First-principles data

Formula  Symmetry  Theory  Mean C Bader volume [Å³]  Mean H Bader volume [Å³]  Mean O Bader volume [Å³]  Mean N Bader volume [Å³]
C14H16N2O6  P21/c  r2SCAN+rVV10  8.3  5.6  16.7  13.6